Within DFT-r2SCAN, K3AgCr2O8 [P-3m1] is found to have an electron mass (in the ab plane) of 5.5 m_e and an electron mass (along c) of 45 m_e. K2MnCr2S6 [C2/m] was studied in DFT-r2SCAN, where its electron mass (along b) equals 2.2 m_e, its electron mass (at 17° from the normal to the bc plane) equals 2.2 m_e and its electron mass (at 17° from c) equals 3.6 m_e. Cl6Cs2RbTb [P21/c] was studied in r²SCAN+rVV10, where its electron mass (at 4° from the normal to the ab plane) equals 2.3 m_e, its electron mass (along b) equals 3.2 m_e and its electron mass (at 4° from a) equals 4.7 m_e. Within DFT-r2SCAN, CeLi2NpSe4 [P2/m] is found to have an electron mass (along b) of 0.47 m_e, an electron mass (at 15° from c) of 0.48 m_e and an electron mass (at 15° from the normal to the bc plane) of 0.65 m_e. Within r²SCAN+rVV10, C8H6CdCl2N4 [Cmcm] is found to have an electron mass (along c) of 1.8 m_e, an electron mass (along a) of 16 m_e and an electron mass (along b) of 31 m_e. Within DFT-r2SCAN, AcAlLi2O4 [I-42m] is found to have an electron mass (in the ab plane) of 0.47 m_e and an electron mass (along c) of 0.45 m_e. Within DFT-r2SCAN, Na4Pu3AsS8 [R-3m] is found to have an electron mass (in the ab plane) of 6.5 m_e. RbAc2US6 [R3] was studied in r²SCAN+rVV10, where its electron mass (in the ab plane) equals 14 m_e and its electron mass (along c) equals 7.8 m_e. C23H28N2O5 [C2] was studied in r²SCAN+rVV10, where its electron mass (along b) equals 0.92 m_e, its electron mass (along a) equals 1.7 m_e and its electron mass (normal to the ab plane) equals 47 m_e. Within DFT-r2SCAN, F5KLiRh [C2/c] is found to have an electron mass (along c) of 0.85 m_e. Within r²SCAN+rVV10, Cl6Li2U [P-31c] is found to have an electron mass (in the ab plane) of 38 m_e. Within DFT-r2SCAN, triclinic BNdO3 is found to have an electron mass (at 17° from [10−1]) of 2.1 m_e, an electron mass (at 16° from [101]) of 2.8 m_e and an electron mass (at 15° from the normal to the ac plane) of 3.8 m_e.